Computed values

Within r2SCAN with HSE06 band edges, a vacancy on the O sublattice in Zn$_2$BaO$_3$ (Immm, #71) (Wyckoff position 4j (0.5, 0, 0.21), chemical potential limit giving the lowest defect formation energy) (remark: further charges may be stable) is found to have a formation energy (charge +2, Fermi level at VBM) of -3.38 eV, a formation energy (charge +1, Fermi level at VBM) of -0.82 eV and a formation energy (charge 0, Fermi level at VBM) of 1.45 eV.
A N substitutional on O in BaSbO$_4$B (Pnma, #62) (8d site (0.21, 0.51, 0.39)) was studied in r2SCAN with HSE06 band edges, where its ZPL of the conduction-band-to-defect transition (initial charge state 0) equals 3.04 eV, its Franck-Condon shift d$_{FC}$ for capture of an electron by a center of charge 0 equals 1.23 eV, its ⟨ħω⟩ (e⁻ capture, initial q = 0) equals 59 meV, its lower-bound estimate of the Huang–Rhys parameter S for electron trapping in charge state 0 equals 21.0, its configuration-coordinate crossing-point barrier for electron capture by the 0 charge state equals 0.67 eV and its luminescence band maximum for radiative capture of an electron by the defect with charge 0 equals 1.81 eV.
A Te substitutional on Sb in alpha-Mg$_3$Sb$_2$ (at the defect's most favorable μ limit) was studied in r2SCAN+rVV10 with HSE06 band edges, where its formation energy (E$_F$ = E$_g$/2) equals 0.15 eV.
Fe$_2$CoSi (Fm$\bar{3}$m, #225) was studied in DFT (r2SCAN) (remark: doubtful), where its volume equals 11 Å³ per atom.
Fe$_2$NiI$_8$ (C2/m, #12) was studied in r2SCAN+U+rVV10, where its mean Bader basin volume V$_{Bader}$ of Ni equals 12.8 Å³, its mean Bader basin volume V$_{Bader}$ of Fe equals 14.0 Å³ and its mean Bader basin volume V$_{Bader}$ of I equals 45.5 Å³.
ScV2O4 (I41/amd) was studied in r2SCAN+U, where its logarithmic volume derivative of the magnetic moment equals 0.24 and its bulk modulus (K) equals 185 GPa.
Within DFT (r2SCAN), Zn$_5$Am (P6/mmm, #191) is found to have a dip position in the reflection spectrum of 490 nm and a dip reflectance of 54 %.
Ti2CoH2 (I4/mmm) was studied in DFT (r2SCAN), where its volume equals 10 Å³ per atom.
Sc$_6$SbAs$_2$S$_3$ (C2/m, #12) was studied in DFT (r2SCAN), where its As 4s electron count per atom (filled states) equals 1.6, its centre of gravity of the occupied As 4s states with respect to the Fermi energy equals -11.59 eV, its As 4p electron count per atom (filled states) equals 4.1, its centre of gravity of the occupied As 4p states with respect to the Fermi energy equals -3.41 eV, its S 3p electron count per atom (filled states) equals 4.8 and its centre of gravity of the occupied S 3p states with respect to the Fermi energy equals -5.39 eV.
Al$_2$AgCo (I$\bar{4}$m2, #119) was studied in vdW-DF-cx, where its density of states within about 0.2 eV of the Fermi energy equals 0.397 states/eV per atom and its average Fermi velocity equals 4.863 10⁵ m/s.
Within vdW-DF-cx, PtZrS$_3$Se (Pm, #6) is found to have a calculated E$_{gap}$ of 0.5 eV.
Within DFT (r2SCAN), PuCr$_2$Na$_2$S$_6$ (C2/m, #12) is found to have an E$_{hull}$ of 15 meV atom⁻¹, a cohesive energy E$_c$ of 4.14 eV atom⁻¹, a D$_{calc}$ of 4.23 g cm⁻³ and a formation energy with SOC of -1.418 eV atom⁻¹.
AlIrRuTi (F$\bar{4}$3m, #216) was studied in r2SCAN with the gap of HSE06, with independent particles, where its thin-film extinction coefficient (k) at λ = 365 nm equals 2.58 and its refractive index n of the film at 365 nm equals 4.57.
B19 TiAu (Pmma) was studied in DFT (r2SCAN), where its logarithmic volume derivative of the magnetic moment equals 0.98 and its bulk modulus (K) equals 145 GPa.
the rutile-type GeO$_2$ (110)–CuAu (101) interface was studied in r2SCAN+rVV10 with HSE06 band edges, where its Schottky barrier to the conduction band equals 0.37 eV.
Within DFT (r2SCAN), Au$_2$O$_3$ (Fdd2, #43) (600 K) is found to have a 3rd-order/2nd-order force ratio in percent for thermal displacements with classical statistics of 19, a 100 × τ$_{4ph}$⁻¹/τ$_{total}$⁻¹ for heat-carrying modes of 10 and a percentage contribution of tunneling to thermal conductivity of 2.
Within r2SCAN+rVV10, fcc Al (110)/rhombohedral RbNdSe$_2$ (10$\bar{1}$4) is found to have a d$_{min}$ (film–substrate) of 2.52 Å and a dipole-induced potential shift at the interface of 1.13 eV.
InAg$_4$F$_7$ (P$\bar{1}$, #2) was studied in DFT (r2SCAN) (remark: has imaginary modes), where its frequency of the most unstable phonon mode equals -29 cm-1, its upper limit of the phonon spectrum equals 585 cm-1 and its maximum longitudinal phonon frequency at the Gamma point equals 581 cm-1.
β1-AlCu$_3$ (Fm$\bar{3}$m, #225) (-1.5% strain applied along the [111] axis) was studied in PET-OMat-S (machine-learned potential), where its lowest zone-centre optic mode frequency (negative when imaginary) equals 154.6 cm-1.
Holes in Cs3PtH5 (P4/mbm) was studied in r2SCAN + spin-orbit coupling, where its Seebeck coefficient at 600 K and a carrier concentration of 1e+18 cm⁻³ equals 552 μV K⁻¹, its Seebeck coefficient at 600 K and a carrier concentration of 1e+19 cm⁻³ equals 355 μV K⁻¹ and its Seebeck coefficient at 600 K and a carrier concentration of 1e+20 cm⁻³ equals 171 μV K⁻¹.
Ga$_3$B$_2$As$_4$Sb (Cm, #8) was studied in HISS, where its calculated direct band gap equals 1.011 eV.
Within PET-OMat-S (machine-learned potential), a Ge substitutional on As (8-fold site) in Ca$_6$As$_3$O$_2$ (Fmmm, #69) (1/9 substitution) is found to have a substitutional energy of 2.0 eV.
Within DFT (r2SCAN), Pd$_3$Fe(001) (I4/mmm, #139) (2 Pd termination above FePd) is found to have a WF of 4.8 eV.
tetragonal Nb$_3$Si$_2$ (110)/tetragonal AgGaS$_2$ (101) was studied in r2SCAN+rVV10 (remark: this method failed a lab check: work of separation), where its separation work equals 2.48 J m-2.